Formula & Space group & Functional & Remark & Energy of mixing ΔE_mix (reference states: In2TiSe3 and In2HfSe3, both in space group P21/m) [meV atom⁻¹] \\
\hline
ordered In2Hf0.5Ti0.5Se3 & Pm & DFT (PBEsol) & doubtful: it includes the strain energy of another functional's geometry & 1.917 \\